| Formula | Space group | Theory | Remark | Result |
|---|---|---|---|---|
| Ca6SSe3Te2 | C2/m | r²SCAN | - | cell volume V (24 atoms) 668.4 Å³ |
| triclinic Cu3NiV4O14 | P1, no. 1 | GGA-PBEsol | doubtful: the cell isn't fully relaxed | volume of the unit cell (22 atoms) 288.6 Å³ |
| cubic Na3Dy4BiCu24O32 | Im-3, no. 204 | r2SCAN+U | - | conventional cell volume (Z = 2) 1385 Å³; volume per atom 10.82 Å³ |
| monoclinic Ag2Fe4Se2S5 | C2, no. 5 | r²SCAN | - | unit cell volume (26 atoms) 568.9 Å³ |
| orthorhombic Hf3ZrN2 | Amm2, no. 38 | rev-vdW-DF2 | - | unit cell volume 186.2 Å³; number of formula units Z 2 |
| orthorhombic RuCo2Si6 | Immm, no. 71 | PET-OMat-S (machine-learned potential) | - | volume of the conventional unit cell 247.8 Å³; number of formula units Z 2; volume per atom 13.77 Å³ |
| tetragonal UNiGa5 | P4/mmm, no. 123 | HSE | not the ground state; doubtful | unit cell volume 121.7 Å³; number of formula units Z 1 |
| orthorhombic K4Nb2S11 | Pca21, no. 29 | PBE0 | - | unit cell volume (Z = 4) 1848 Å³; volume per atom 27.18 Å³ |
| rhombohedral LaYO3 | R-3, no. 148 | r²SCAN | - | volume of the unit cell (hexagonal axes, 30 atoms) 481.4 Å³; volume per atom 16.05 Å³ |
| rhombohedral GaB4NP4 | R3m, no. 160 | GFN1-xTB (tight binding) | - | unit cell volume (hexagonal axes, 30 atoms) 379.9 Å³ |
| orthorhombic Pb3Zr2TiO9 | Amm2, no. 38 | GGA-PBEsol | - | unit cell volume 411.9 Å³; number of formula units Z 2 |
| tetragonal Cu2Se | P43212, no. 96 | vdW-DF3-opt1 | - | cell volume (Z = 4) 191.0 Å³ |
| trigonal GePb11 | P31m, no. 157 | PET-OMAD-S (machine-learned potential) | - | cell volume (12 atoms) 475.6 Å³ |
| orthorhombic HgBe3STe3 | Amm2, no. 38 | GGA-PBEsol | - | cell volume V 363.2 Å³; number of formula units Z 2 |
| orthorhombic WAlS4 | Cmmm, no. 65 | BEEF-vdW | - | unit cell volume (12 atoms) 233.5 Å³ |
| tetragonal YInOSe2 | P4/nmm, no. 129 | HISS+SOC | - | conventional cell volume (Z = 2) 209.6 Å³ |